Calculated properties

[a learned potential, harmonic, at constant volume, on a structure that the potential relaxed and DFT didn't] Ho5O5Br3Cl2 (P4/n): harmonic heat capacity at 298 K by a learned potential = 322 J/(mol K)
[a learned potential, harmonic, at constant volume, on a structure that the potential relaxed and DFT didn't] CrMn3RbO8 (P-3m1, No. 164), element: Rb: harmonic heat capacity at 298 K by a learned potential = 231 J/(mol K)
[a learned potential, harmonic, at constant volume, on a structure that the potential relaxed and DFT didn't] InZn2CuO4 (P-3m1, No. 164): harmonic heat capacity at 298 K by a learned potential = 157.6 J/(mol K)
[a learned potential, harmonic, at constant volume, on a structure that the potential relaxed and DFT didn't] Ir2SnSe3 (Pm, No. 6), element: Sn: harmonic heat capacity at 298 K by a learned potential = 140.4 J/(mol K)
[a learned potential, harmonic, at constant volume, on a structure that the potential relaxed and DFT didn't] ordered K0.25Na0.75CaBO3 (P1, No. 1): harmonic heat capacity at 298 K by a learned potential = 103.8 J/(mol K)
[a learned potential, harmonic, at constant volume, on a structure that the potential relaxed and DFT didn't] V2NbNaO8 (C2/m, No. 12): harmonic heat capacity at 298 K by a learned potential = 223 J/(mol K)
[a learned potential, harmonic, at constant volume, on a structure that the potential relaxed and DFT didn't] SrAl2Si2O8 (P21), element: Sr: harmonic heat capacity at 298 K by a learned potential = 207 J/(mol K)
[a learned potential, harmonic, at constant volume, on a structure that the potential relaxed and DFT didn't] NaTaSe2 (P63/mmc), element: Ta: harmonic heat capacity at 298 K by a learned potential = 93.6 J/(mol K)
[a learned potential, harmonic, at constant volume, on a structure that the potential relaxed and DFT didn't] CdSrAsH (P3m1, No. 156): harmonic heat capacity at 298 K by a learned potential = 79.6 J/(mol K)
[a learned potential, harmonic, at constant volume, on a structure that the potential relaxed and DFT didn't] Cs2CN4 (Pnma, No. 62): harmonic heat capacity at 298 K by a learned potential = 138.6 J/(mol K)
[a learned potential, harmonic, at constant volume, on a structure that the potential relaxed and DFT didn't] NbLiH6Si2O10 (P1, No. 1): harmonic heat capacity at 298 K by a learned potential = 288 J/(mol K)
[a learned potential, harmonic, at constant volume, on a structure that the potential relaxed and DFT didn't] ZrKRbO3 (C2/m, No. 12): harmonic heat capacity at 298 K by a learned potential = 126.0 J/(mol K)